[r2SCAN meta-GGA] Rb2BO3H (Pnma, orthorhombic): ΔE_hull = 0.0 meV per atom, cohesive energy = 4.65 eV atom⁻¹, mass density = 3.39 g/cm^3
[r2SCAN+rVV10] C6H8ClN3O5 (P-1, triclinic): ΔE_hull = 575 meV per atom, cohesive energy = 4.31 eV atom⁻¹, mass density = 1.78 g/cm^3
[r2SCAN+rVV10] GaAgP2S6 (C2, monoclinic): ΔE_hull = 18 meV per atom, cohesive energy = 3.57 eV atom⁻¹, mass density = 3.49 g/cm^3
[r2SCAN meta-GGA] TaZrInO6 (P-31c, trigonal): ΔE_hull = 106 meV per atom, cohesive energy = 6.57 eV atom⁻¹, mass density = 7.17 g/cm^3, ΔEf with SOC = -2.894 eV atom⁻¹
[r2SCAN meta-GGA] MgBiLiF6 (P-31c, trigonal): ΔE_hull = 24 meV per atom, cohesive energy = 4.33 eV atom⁻¹, mass density = 5.19 g/cm^3, ΔEf with SOC = -3.052 eV atom⁻¹
[r2SCAN meta-GGA] Ti7Zr5O24 (Pc, monoclinic): ΔE_hull = 13 meV per atom, cohesive energy = 7.08 eV atom⁻¹, mass density = 5.05 g/cm^3
[r2SCAN+rVV10] CdSeCl (P2/m, monoclinic): ΔE_hull = 74 meV per atom, cohesive energy = 2.66 eV atom⁻¹, mass density = 4.63 g/cm^3
[r2SCAN meta-GGA] SnZn2S4 (I-42m, tetragonal): ΔE_hull = 42 meV per atom, cohesive energy = 3.30 eV atom⁻¹, mass density = 3.97 g/cm^3, ΔEf with SOC = -0.728 eV atom⁻¹
[r2SCAN+rVV10] HgLaCsTe3 (Cmcm, orthorhombic): ΔE_hull = 0.0 meV per atom, cohesive energy = 3.47 eV atom⁻¹, mass density = 6.09 g/cm^3, ΔEf with SOC = -1.269 eV atom⁻¹
[r2SCAN meta-GGA] LaBiV2O8 (I-4m2): ΔE_hull = 7 meV per atom, cohesive energy = 5.88 eV atom⁻¹, mass density = 5.41 g/cm^3, ΔEf with SOC = -2.647 eV atom⁻¹
[r2SCAN meta-GGA] Ti2ZnLa2O8 (P-4m2, tetragonal): ΔE_hull = 90 meV per atom, cohesive energy = 6.43 eV atom⁻¹, mass density = 5.45 g/cm^3
[r2SCAN+U] CeLiFr2Br6 (Fm-3m, cubic): ΔE_hull = 0.0 meV per atom, mass density = 4.90 g/cm^3
[r2SCAN+rVV10] ordered Cs1.5Na0.5NpS3 (C2/m, monoclinic): ΔE_hull = 0.0 meV per atom, cohesive energy = 4.39 eV atom⁻¹, mass density = 5.12 g/cm^3, ΔEf with SOC = -1.722 eV atom⁻¹
[r2SCAN meta-GGA] MoPu3Na4N8 (Cm, monoclinic): ΔE_hull = 55 meV per atom, cohesive energy = 4.47 eV atom⁻¹, mass density = 7.66 g/cm^3, ΔEf with SOC = -0.892 eV atom⁻¹
[r2SCAN+rVV10] ordered FeSe0.5S0.5 (P4mm, tetragonal): ΔE_hull = 0.0 meV per atom, cohesive energy = 4.36 eV atom⁻¹, mass density = 4.71 g/cm^3
[r2SCAN+rVV10] C14H24AuKN2O6S2 (P-1, triclinic): ΔE_hull = 238 meV per atom, cohesive energy = 4.34 eV atom⁻¹, mass density = 2.01 g/cm^3, ΔEf with SOC = -0.304 eV atom⁻¹